According to DFT-HSE06, tetragonal Cu<sub>4</sub>P<sub>8</sub>Si (I4<sub>1</sub>/a) has a theoretical minimum direct band gap of 2.06 eV and a theoretical fundamental gap including spin–orbit effects of 1.90 eV.
At the r²SCAN+rVV10 level, a random alloy of Sn0.857Cr0.143Se2 (P-3m1) shows a mixing energy of 16.7 meV per atom, an interaction parameter of mixing Ω<sub>mix</sub> of 0.408 eV per shared site, a net magnetic spin moment μ<sub>spin</sub> of 0.13 Bohr magnetons per atom, a volumetric mass density of 5.89 g cm⁻³ and an excess volume over the linear Vegard interpolation between end members of -1.2 %.
At the r²SCAN+rVV10 level, monoclinic Ge<sub>5</sub>P<sub>6</sub>Se<sub>18</sub>Sr (Pc) shows a mean atomic volume of 25.5 Å3/atom.
According to r²SCAN+SOC, rhombohedral AuNiSe<sub>2</sub> (R-3m) has a nickel orbital moment m<sub>orb</sub> for S ∥ c of 0.046 Bohr magnetons and a Ni orbital magnetic moment (spin quantization axis along a) of 0.046 Bohr magnetons.
According to DFT-r2SCAN, Nb4CoP (P4/mcc) has a NN Co–Co separation of 2.50 Å, a NN P–P separation of 2.50 Å and a minimum Nb–Co interatomic distance of 2.58 Å.
According to DFT-r2SCAN, Sc2HfIr (Cmcm) has a theoretical fundamental gap including spin–orbit effects of 0.00 eV.
At the DFT-r2SCAN level, ZrNb3Ga2C2 (P3m1) shows a bulk modulus B of 175 GPa.
According to r²SCAN+U, orthorhombic AlBO<sub>4</sub>V (Pnma) has a bulk modulus B of 190 GPa.
According to DFT-PBEsol, orthorhombic GaNNb<sub>3</sub> (Cmcm) (-1.6% (001) biaxial strain) has a mean atomic volume of 14.0 Å3/atom.
According to DFT-r2SCAN, tetragonal Be<sub>2</sub>CuPd<sub>3</sub> (P4/mmm) has a minimum Pd–Be interatomic distance of 2.38 Å and a minimum Pd–Cu interatomic distance of 2.63 Å.
According to DFT-r2SCAN, rhombohedral DyGa<sub>3</sub> (R-3m) has a formation energy per atom of -0.58 eV atom⁻¹.
At the r²SCAN+rVV10 with HSE06 band edges level, a vacancy on the Te sublattice (V<sub>Te</sub>) in tetragonal Ag<sub>2</sub>SiTe<sub>4</sub>Zn (I-4) (remark: further charges may be stable) shows a trap level E<sub>t</sub> − E<sub>v</sub> (+2/0) of 0.01 eV, a trap depth E<sub>c</sub> − E<sub>t</sub> (+2/0) of 1.55 eV, a trap level E<sub>t</sub> − E<sub>v</sub> (0/−1) of 0.98 eV, a trap depth E<sub>c</sub> − E<sub>t</sub> (0/−1) of 0.58 eV, a trap level E<sub>t</sub> − E<sub>v</sub> (−1/−2) of 1.02 eV and a trap depth E<sub>c</sub> − E<sub>t</sub> (−1/−2) of 0.54 eV.
According to SevenNet-l3i5 (machine-learned potential), trigonal Ba<sub>3</sub>HfO<sub>9</sub>Sn<sub>2</sub> (P-3m1) has a formation energy per atom of -2.60 eV atom⁻¹.
At the DFT-r2SCAN level, triclinic AcF<sub>2</sub>O<sub>4</sub>Tc (P1) shows a mean atomic volume of 17.4 Å3/atom.
At the r²SCAN+rVV10 and r²SCAN level, Hg3H2As2O8 (C2/c) shows a frequency of the strongest IR mode of 2514 1/cm, an I<sub>IR</sub> of the strongest band of 8899 km/mol, a total intensity of the IR-active modes of 17332 km/mol and a highest LO frequency of the IR-active modes of 2605 1/cm.
At the r²SCAN+rVV10 level, HgCdS2 (P21/m) shows a formation energy relative to the convex hull of 104 meV per atom, a cohesive energy (E<sub>coh</sub>) of 2.47 eV atom⁻¹, a volumetric mass density of 6.46 g cm⁻³ and a formation energy per atom including spin-orbit coupling of -0.414 eV atom⁻¹.
At the r²SCAN+rVV10 and r²SCAN level, orthorhombic germanium disulfide shows a single-crystal elastic constant C11 of 55.9 GPa, a single-crystal elastic constant C12 of 12.3 GPa, a single-crystal elastic constant C13 of 19.6 GPa, a single-crystal elastic constant C22 of 72.2 GPa, a single-crystal elastic constant C23 of 7.4 GPa and a single-crystal elastic constant C33 of 23.1 GPa.
According to DFT-r2SCAN, triclinic AmFrO<sub>8</sub>S<sub>2</sub> (P-1) has a magnetization of 0.31 T.
At the r²SCAN+rVV10 shifted to the HSE06 gap level, Y2Te3 (P21/m) shows a refractive index at 589 nm for light polarized at 33° to a of 3.36, an index of refraction at 589 nm for light polarized 45° from the c-axis of 3.51 and a real part of the refractive index for E ∥ b at 589 nm of 3.76.
According to r²SCAN+rVV10, antiperovskite La3InN (Pm-3m) has a wavelength of the reflectance dip of 520 nm and a R at the reflectance dip of 46 %.
According to rVV10, trigonal STaTe<sub>3</sub>Zr (P3m1) (-3% (0001) biaxial strain) has an average DOS within approximately ±0.2 eV of the Fermi level of 0.671 states/eV per atom and a direction-averaged in-plane stress σ<sub>ip</sub> (positive for tension) of -2.811 GPa.
According to r²SCAN+rVV10 shifted to the HSE06 gap, Dy4Te3S4 (C2/m) has a long-wavelength refractive index of 2.78, a clamped-ion dielectric permittivity ε(∞) of 7.75, an index of refraction at 589 nm of 3.42, a long-wavelength birefringence of 0.405, a double refraction for 589 nm light of 1.405 and a direct absorption edge (α = 1 μm⁻¹) of 2.09 eV.
According to DFT-r2SCAN, rhombohedral Co<sub>4</sub>InTi<sub>3</sub> (R-3m) has a ρ × λ (worst axis) of 31.9 ×10⁻¹⁶ Ω m² and a spin polarization of the current of 100 %.
According to r²SCAN+SOC, holes in the valence band of tetragonal AsCuHfSi (P4/nmm) (remark: The undoped crystal's own electrons and holes change the coefficient by 10 μV/K or more up to 10²¹ per cm³ at 300 K, up to 10²¹ at 600 K and up to 10²¹ at 900 K, and the second set's often at heavier doping and lower temperature too. Those values, of which some even have their sign reversed, hang on the overlap, and on giving electrons and holes the same relaxation time. r2SCAN can close a real gap) has a thermoelectric power at 900 K and a carrier density of 1e+18 cm⁻³ of -18 uV/K, a thermoelectric power at 900 K and a carrier density of 1e+19 cm⁻³ of -18 uV/K, a thermoelectric power at 900 K and a carrier density of 1e+20 cm⁻³ of -18 uV/K and a thermoelectric power at 900 K and a carrier density of 1e+21 cm⁻³ of -16 uV/K.